DFT results

Q: What does r2SCAN+D3 give for tetragonal BiCuOSe [P4/nmm]?
A: The single-crystal elastic constant C33 is 111 GPa, the single-crystal elastic constant C44 is 32.1 GPa and the single-crystal elastic constant C66 is 47.6 GPa.

Task: estimate the LDA result for tetragonal Al₄PAs₃ [P4̄m2].
Answer: single-crystal elastic constant C33 116.9 GPa, single-crystal elastic constant C44 56.10 GPa, Poisson's ratio νH in the Hill approximation 0.268, Vickers hardness (empirical model) 6.512 GPa, longitudinal sound speed in the polycrystalline material 6.251 km s⁻¹ and transverse elastic wave velocity in the polycrystal 3.517 km s⁻¹